Computed values

- Hf2ON2 (I4/mmm), holes in the valence band: HSE06 + SOC peak thermoelectric power factor per relaxation time at room temperature 48 ×10¹⁰ W/(m K² s), peak thermoelectric power factor per relaxation time at 600 K 92 ×10¹⁰ W/(m K² s), peak thermoelectric power factor per relaxation time at 900 K 130 ×10¹⁰ W/(m K² s)
- Tl2PbCuF6 (P-1): HSE06 calculated bandgap 4.10 eV
- La7PtCl12 (R-3): r2SCAN+rVV10 lanthanum 5d density of states at the Fermi energy per eV per lanthanum atom 0.53, lanthanum 4f density of states at the Fermi energy per eV per lanthanum atom 0.079, platinum 5d density of states at the Fermi energy per eV per platinum atom 0.13, chlorine 3p density of states at the Fermi energy per eV per chlorine atom 0.023
- MgCoO2 (P21/m): HSE06 max abs(m) in Co atomic spheres 2.62 Bohr magnetons, max abs(m) in O atomic spheres 0.12 Bohr magnetons